DFT results

At the r²SCAN level, TiTaRh (C2/m) shows an interband part of Im ε(ω) at a photon energy of 3 eV of 17 and an interband part of Im ε(ω) at a photon energy of 5 eV of 12.